Simulation summary

rev-vdW-DF2 run on rhombohedral ordered Si₀.₅Ge₀.₁Sn₀.₄ (R3m), at p = 2 GPa finished: N(E) within ~0.2 eV of EF = 0.029 states/eV per atom
MS-PBEl run on hexagonal Ru₃Ge (P6₃/mmc) finished: N(E) within ~0.2 eV of EF = 1.437 states/eV per atom
r2SCAN run on orthorhombic AlMn₂CrB₄ (Pmmm) finished: N(E) within ~0.2 eV of EF = 0.478 states/eV per atom, Hill-averaged shear modulus GH = 195.8 GPa, aggregate Young's modulus Y (VRH) = 473.0 GPa, VRH Poisson's ratio = 0.208, vL (polycrystal) = 9.558 km s⁻¹, S-wave velocity of the polycrystalline material = 5.803 km s⁻¹
r2SCAN run on Y₃PSe₂, slab cut parallel to the (10-10) plane, ≈14-Å-thick layer, film plane {211} in the underlying cubic frame finished: N(E) within ~0.2 eV of EF = 0.392 states/eV per atom